DFT results

Q: What does PET-OMat-S (machine-learned potential) give for Ir2NiCuAl6 (space group Amm2)?
A: The conventional cell volume is 277.1 Å³ and the number of atoms in the cell is 20.

Q: What does PET-OMAD-S (machine-learned potential) give for SnCoCuAg (space group Pmmm)?
A: The unit-cell volume is 57.72 Å³, the number of formula units Z is 1 and the volume per atom is 14.43 Å³.

Task: estimate the SevenNet-0 (machine-learned potential) result for ScZrZn2 (space group P4/mmm).
Answer: unit-cell volume (Z = 1) 75.70 Å³

Task: estimate the PET-OMAD-S (machine-learned potential) result for Al3P2As (space group Imm2).
Answer: cell volume 254.7 Å³ and number of atoms in the cell 12

Task: estimate the r2SCAN meta-GGA result for Pd3Sc4Ge (space group R-3m).
Answer: unit cell volume (hexagonal axes) 434.4 Å³ and number of formula units Z 3

Q: What does MACE-MPA-0 (machine-learned potential) give for NbNaN2 (space group R-3m)?
A: The volume of the unit cell (hexagonal axes) is 148.4 Å³ and the number of atoms in the cell is 12.

Task: estimate the r²SCAN+rVV10 result for CaMgAl (space group Imma).
Answer: volume of the unit cell 289.7 Å³ and number of formula units Z 4

Q: What does r²SCAN+rVV10 give for Fe2MgO3 (space group Immm)?
A: The cell volume (12 atoms) is 113.4 Å³.

Task: estimate the r2SCAN meta-GGA result for GaCaLi3Te4 (space group P-43m).
Answer: conventional cell volume (Z = 1) 268.9 Å³

Q: What does HISS give for PdPtFe2 (space group P4/mmm) (remark: doubtful: it relaxed to a cell whose proportions differ from the given one's by over 8%)?
A: The unit cell volume (4 atoms) is 59.00 Å³.

Task: estimate the r²SCAN+SOC result for AgLaMgCa (space group P4mm).
Answer: cell volume (Z = 1) 115.0 Å³

Q: What does rev-vdW-DF2 give for WMoTe4 (space group P-6m2)?
A: The conventional cell volume is 152.5 Å³ and the number of atoms in the cell is 6.